r²SCAN run on Mn1 Ni1 Te6 [R-3] finished: nickel 3d density of states at the Fermi energy per eV per nickel atom = 0.51, manganese 3d density of states at the Fermi energy per eV per manganese atom = 0.49, tellurium 5s density of states at the Fermi energy per eV per tellurium atom = 0.019, tellurium 5p density of states at the Fermi energy per eV per tellurium atom = 0.54
r²SCAN run on Ca1 La2 Ni1 [Cmcm] finished: calcium 3d density of states at the Fermi energy per eV per calcium atom = 0.53, lanthanum 5d density of states at the Fermi energy per eV per lanthanum atom = 0.87, lanthanum 4f density of states at the Fermi energy per eV per lanthanum atom = 0.084, nickel 3d density of states at the Fermi energy per eV per nickel atom = 0.29
r2SCAN+rVV10 run on Ca8BiSb5 [I-4] finished: calcium 3d density of states at the Fermi energy per eV per calcium atom = 0.30, bismuth 6s density of states at the Fermi energy per eV per bismuth atom = 0.005, bismuth 6p density of states at the Fermi energy per eV per bismuth atom = 1.69, antimony 5s density of states at the Fermi energy per eV per antimony atom = 0.006, antimony 5p density of states at the Fermi energy per eV per antimony atom = 1.06
r²SCAN run on Au1 Ti2 V1 [Ama2] finished: titanium 3d density of states at the Fermi energy per eV per titanium atom = 0.70, vanadium 3d density of states at the Fermi energy per eV per vanadium atom = 0.66, gold 5d density of states at the Fermi energy per eV per gold atom = 0.084
r²SCAN run on C1 In2 Ni6 [Fm-3m] finished: nickel 3d density of states at the Fermi energy per eV per nickel atom = 0.85, indium 5s density of states at the Fermi energy per eV per indium atom = 0.027, indium 5p density of states at the Fermi energy per eV per indium atom = 0.39, carbon 2p density of states at the Fermi energy per eV per carbon atom = 0.42
r²SCAN run on Nb6 Sb1 Sn1 [Amm2] finished: niobium 4d density of states at the Fermi energy per eV per niobium atom = 0.62, tin 5s density of states at the Fermi energy per eV per tin atom = 0.014, tin 5p density of states at the Fermi energy per eV per tin atom = 0.21, antimony 5s density of states at the Fermi energy per eV per antimony atom = 0.015, antimony 5p density of states at the Fermi energy per eV per antimony atom = 0.15
r²SCAN run on As1 O1 Ru1 Y1 [P4/nmm] finished: yttrium 4d density of states at the Fermi energy per eV per yttrium atom = 0.059, ruthenium 4d density of states at the Fermi energy per eV per ruthenium atom = 0.71, arsenic 4s density of states at the Fermi energy per eV per arsenic atom = 0.001, arsenic 4p density of states at the Fermi energy per eV per arsenic atom = 0.11, oxygen 2p density of states at the Fermi energy per eV per oxygen atom = 0.012
r²SCAN run on Ba3 Ni2 P4 [C2/m] finished: barium 5d density of states at the Fermi energy per eV per barium atom = 0.23, nickel 3d density of states at the Fermi energy per eV per nickel atom = 0.60, phosphorus 3p density of states at the Fermi energy per eV per phosphorus atom = 0.39
r²SCAN run on Hf1 Mn5 Ta4 [P4/mmm] finished: hafnium 5d density of states at the Fermi energy per eV per hafnium atom = 0.15, tantalum 5d density of states at the Fermi energy per eV per tantalum atom = 0.11, manganese 3d density of states at the Fermi energy per eV per manganese atom = 0.53
r²SCAN run on Zr3Ti2Al3 [P63/mcm] finished: zirconium 4d density of states at the Fermi energy per eV per zirconium atom = 1.17, titanium 3d density of states at the Fermi energy per eV per titanium atom = 1.12, aluminum 3p density of states at the Fermi energy per eV per aluminum atom = 0.50
r²SCAN run on Fe1 S12 Ti6 [C2/m] finished: iron 3d density of states at the Fermi energy per eV per iron atom = 0.47, titanium 3d density of states at the Fermi energy per eV per titanium atom = 0.61, sulfur 3p density of states at the Fermi energy per eV per sulfur atom = 0.058
r²SCAN run on La1 Pd10 Sr1 [Pmmm] finished: strontium 4d density of states at the Fermi energy per eV per strontium atom = 0.17, lanthanum 5d density of states at the Fermi energy per eV per lanthanum atom = 0.21, lanthanum 4f density of states at the Fermi energy per eV per lanthanum atom = 0.030, palladium 4d density of states at the Fermi energy per eV per palladium atom = 0.96
r²SCAN run on Ni3RhGe4 [Pm] finished: nickel 3d density of states at the Fermi energy per eV per nickel atom = 0.31, rhodium 4d density of states at the Fermi energy per eV per rhodium atom = 0.32, germanium 4s density of states at the Fermi energy per eV per germanium atom = 0.046, germanium 4p density of states at the Fermi energy per eV per germanium atom = 0.17
r²SCAN run on P1 Pd2 Sr1 [Pnma] finished: strontium 4d density of states at the Fermi energy per eV per strontium atom = 0.23, palladium 4d density of states at the Fermi energy per eV per palladium atom = 0.36, phosphorus 3p density of states at the Fermi energy per eV per phosphorus atom = 0.62
r²SCAN run on Au4 Sn1 Y1 [P6/mmm] finished: yttrium 4d density of states at the Fermi energy per eV per yttrium atom = 0.75, gold 5d density of states at the Fermi energy per eV per gold atom = 0.099, tin 5s density of states at the Fermi energy per eV per tin atom = 0.067, tin 5p density of states at the Fermi energy per eV per tin atom = 0.54
r²SCAN run on Hf1 Sc5 [Amm2] finished: scandium 3d density of states at the Fermi energy per eV per scandium atom = 0.88, hafnium 5d density of states at the Fermi energy per eV per hafnium atom = 1.22
r²SCAN run on Pd1 Y2 Zn1 [P2_1/m] finished: yttrium 4d density of states at the Fermi energy per eV per yttrium atom = 1.05, palladium 4d density of states at the Fermi energy per eV per palladium atom = 0.10, zinc 3d density of states at the Fermi energy per eV per zinc atom = 0.009
r²SCAN run on Au1 Ca2 Pd4 Sb3 [P-4m2] finished: calcium 3d density of states at the Fermi energy per eV per calcium atom = 0.35, palladium 4d density of states at the Fermi energy per eV per palladium atom = 0.35, gold 5d density of states at the Fermi energy per eV per gold atom = 0.13, antimony 5s density of states at the Fermi energy per eV per antimony atom = 0.045, antimony 5p density of states at the Fermi energy per eV per antimony atom = 0.67
r²SCAN run on Al4 Ga2 Sr3 [C2/m] finished: strontium 4d density of states at the Fermi energy per eV per strontium atom = 0.35, gallium 4s density of states at the Fermi energy per eV per gallium atom = 0.020, gallium 4p density of states at the Fermi energy per eV per gallium atom = 0.24, aluminum 3p density of states at the Fermi energy per eV per aluminum atom = 0.33
r²SCAN run on Ba1 Ga2 Pt2 Sr1 [P-3m1] finished: barium 5d density of states at the Fermi energy per eV per barium atom = 0.51, strontium 4d density of states at the Fermi energy per eV per strontium atom = 0.37, platinum 5d density of states at the Fermi energy per eV per platinum atom = 0.22, gallium 4s density of states at the Fermi energy per eV per gallium atom = 0.053, gallium 4p density of states at the Fermi energy per eV per gallium atom = 0.72
r²SCAN run on Ti4ZnSn [Pmmn] finished: titanium 3d density of states at the Fermi energy per eV per titanium atom = 0.51, zinc 3d density of states at the Fermi energy per eV per zinc atom = 0.010, tin 5s density of states at the Fermi energy per eV per tin atom = 0.004, tin 5p density of states at the Fermi energy per eV per tin atom = 0.052
r²SCAN run on Ge1 Nb1 Ti2 [P4/mmm] finished: titanium 3d density of states at the Fermi energy per eV per titanium atom = 0.75, niobium 4d density of states at the Fermi energy per eV per niobium atom = 0.64, germanium 4s density of states at the Fermi energy per eV per germanium atom = 0.007, germanium 4p density of states at the Fermi energy per eV per germanium atom = 0.11
r²SCAN run on Nb2 Ni1 Rh3 [Cmmm] finished: niobium 4d density of states at the Fermi energy per eV per niobium atom = 1.18, nickel 3d density of states at the Fermi energy per eV per nickel atom = 0.47, rhodium 4d density of states at the Fermi energy per eV per rhodium atom = 0.52
r²SCAN run on Al1 Ga6 In1 [Amm2] finished: indium 5s density of states at the Fermi energy per eV per indium atom = 0.11, indium 5p density of states at the Fermi energy per eV per indium atom = 0.27, gallium 4s density of states at the Fermi energy per eV per gallium atom = 0.10, gallium 4p density of states at the Fermi energy per eV per gallium atom = 0.33, aluminum 3p density of states at the Fermi energy per eV per aluminum atom = 0.30